Calculated properties

Crystal  Symmetry  System  expt.  Method  Remark  Result
Ca2Zn3O5  R-3m, No. 166  -  -  DFT (r2SCAN)  -  theoretical density 5.260 g/cm3; mean NN distance 2.216 Å; cell parameter a 3.198 Å; c 38.10 Å; mean Ca-site bond distance (CN = 6) 2.322 Å
TiFeAl  Cmcm  -  -  DFT (r2SCAN)  -  theoretical density 5.06 g/cm3
Sc3Cu3SeS5  P31m, No. 157  -  -  hybrid DFT (HSE06)  -  theoretical density 4.133 g/cm3; mean NN distance 2.367 Å; cell parameter a 6.545 Å; c 6.116 Å; mean Se–neighbor distance (3 nearest neighbors) 2.493 Å; mean S–neighbor distance (3 nearest neighbors) 2.407 Å
Ni3SiO5  P-1, No. 2  -  -  r2SCAN+U  -  theoretical density 5.60 g/cm3; energy above the lowest-energy combination of other phases 64 meV/atom
Cu3NiO6  R3, No. 146  -  -  r2SCAN+U  -  theoretical density 6.15 g/cm3; DOS(EF) 0.274 per eV per atom
TaTi2  Fd-3m, No. 227  -  -  DFT-PBEsol  -  theoretical density 9.136 g/cm3; mean NN distance 2.760 Å; cell parameter a 7.382 Å; mean Ti-site bond distance (CN = 6) 2.610 Å
amorphous Fe56B16Ta16Si12  -  -  -  DFT (r2SCAN)  a learned potential made the glass  mass per unit volume 9.21 g/cm3
Ti6Zn2N  P-3m1, No. 164  spin-paired calculation  -  DFT (r2SCAN)  -  theoretical density 5.41 g/cm3; E_coh per atom 4.54 eV atom⁻¹; DOS(EF) 1.142 per eV per atom
VNbS2Se2  P-3m1, No. 164  -  -  rev-vdW-DF2  -  theoretical density 5.259 g/cm3; mean NN distance 2.481 Å; cell parameter a 3.338 Å; c 11.97 Å; mean Nb-site bond distance (CN = 6) 2.478 Å
calcium pyroniobate  P21, No. 4  -  density 4.39 g/cm³  DFT (r2SCAN)  -  theoretical density 4.49 g/cm3; energy above the lowest-energy combination of other phases -20 meV/atom; E_coh per atom 6.56 eV atom⁻¹
Ti16Si32N  Pmm2, No. 25  spin-paired calculation  -  DFT (r2SCAN)  -  theoretical density 4.04 g/cm3; E_coh per atom 5.18 eV atom⁻¹; DOS(EF) 0.267 per eV per atom
Ta5Ge  C2/m, No. 12  -  -  DFT (r2SCAN)  -  theoretical density 15.40 g/cm3; energy above the lowest-energy combination of other phases 187 meV/atom; E_coh per atom 7.31 eV atom⁻¹; DOS(EF) 0.73 per eV per atom
Na2TlVO4  I-42m, No. 121  -  -  DFT (r2SCAN)  -  theoretical density 4.93 g/cm3; energy above the lowest-energy combination of other phases 11 meV/atom; E_coh per atom 4.64 eV atom⁻¹
Hf2TiTc  Fm-3m, No. 225  -  -  DFT-PBEsol  -  theoretical density 11.70 g/cm3; energy above the lowest-energy combination of other phases 141 meV/atom; DOS(EF) 1.35 per eV per atom
amorphous Al2O3-SiO2-TiO2-BaO (molar ratio 30.7:45.8:14.4:9.2)  -  -  -  r2SCAN+rVV10  a learned potential made the glass  mass per unit volume 3.05 g/cm3
amorphous Sb23As17P9Se51  -  -  -  r2SCAN+rVV10  a learned potential made the glass  mass per unit volume 4.83 g/cm3
Pd3Se4  Fd-3m, No. 227  -  -  DFT (r2SCAN)  -  theoretical density 7.19 g/cm3; energy above the lowest-energy combination of other phases 36 meV/atom; E_coh per atom 3.53 eV atom⁻¹; DOS(EF) 0.46 per eV per atom
AlVTa2O8  I-4, No. 82  -  -  DFT (r2SCAN)  -  theoretical density 7.959 g/cm3; mean NN distance 1.877 Å; cell parameter a 4.836 Å; c 10.13 Å; mean V-site bond distance (CN = 8) 2.231 Å
InAlSnO4  P4/nmm, No. 129  -  -  r2SCAN+rVV10  -  theoretical density 5.03 g/cm3; energy above the lowest-energy combination of other phases 231 meV/atom; E_coh per atom 5.11 eV atom⁻¹
MgCdZn2S4  Pc  -  -  DFT (r2SCAN)  -  theoretical density 3.79 g/cm3; energy above the lowest-energy combination of other phases 14 meV/atom; E_coh per atom 3.29 eV atom⁻¹
amorphous In2O3-ZnO-Ga2O3 (44 mol% In2O3 and 5.2 mol% Ga2O3, balance ZnO)  -  -  -  r2SCAN+rVV10  a learned potential made the glass  density (d) 6.421 g/cm3; elastic modulus 105.247 GPa; average cation coordination number 5.016; average bond distance 2.092 Å; formation energy -1.725 eV atom⁻¹
MnZrCl4  P3m1, No. 156  -  -  r2SCAN+U+rVV10  -  theoretical density 3.65 g/cm3
Ni3PdSb3  C2/c, No. 15  -  -  r2SCAN+rVV10  -  theoretical density 9.29 g/cm3; energy above the lowest-energy combination of other phases 75 meV/atom; E_coh per atom 4.16 eV atom⁻¹; DOS(EF) 0.47 per eV per atom
Hf12Sn3TaO32  P1, No. 1  -  -  r2SCAN0  -  theoretical density 9.19 g/cm3; energy above the lowest-energy combination of other phases 64 meV/atom
rock-salt terbium antimonide  -  -  -  DFT (r2SCAN)  -  theoretical density 7.77 g/cm3; energy above the lowest-energy combination of other phases -298 meV/atom; DOS(EF) 0.11 per eV per atom
L12-ordered CoPt3  -  +0.75% [110] uniaxial strain  -  DFT (r2SCAN)  -  theoretical density 18.48 g/cm3; mean NN distance 2.728 Å; minimum first-shell distance around Co 2.728 Å; distance from cobalt to the furthest atom in its first coordination sphere 2.759 Å; mean ε_trans -0.306 %
FeCuSn  F-43m  -  -  DFT (r2SCAN)  -  theoretical density 7.64 g/cm3; E_coh per atom 3.68 eV atom⁻¹; DOS(EF) 0.562 per eV per atom
zinc hydride  P42/mnm, No. 136  -  -  DFT (r2SCAN)  -  theoretical density 4.40 g/cm3; energy above the lowest-energy combination of other phases 168 meV/atom; E_coh per atom 1.88 eV atom⁻¹
Nb2Pt3  Immm, No. 71  -  -  DFT (r2SCAN)  -  theoretical density 15.95 g/cm3; energy above the lowest-energy combination of other phases 21 meV/atom; E_coh per atom 6.68 eV atom⁻¹; DOS(EF) 0.56 per eV per atom
TbInGe2O7  C2, No. 5  -  -  DFT (r2SCAN)  -  theoretical density 5.96 g/cm3; energy above the lowest-energy combination of other phases 9 meV/atom
TcAu2Tl5  P4/nmm  -  -  DFT (r2SCAN)  -  theoretical density 12.51 g/cm3; energy above the lowest-energy combination of other phases 254 meV/atom; E_coh per atom 2.73 eV atom⁻¹; DOS(EF) 0.53 per eV per atom
Zr3SiC  Cmcm, No. 63  -  -  DFT (r2SCAN)  -  theoretical density 6.04 g/cm3; energy above the lowest-energy combination of other phases 28 meV/atom; E_coh per atom 6.75 eV atom⁻¹; DOS(EF) 0.52 per eV per atom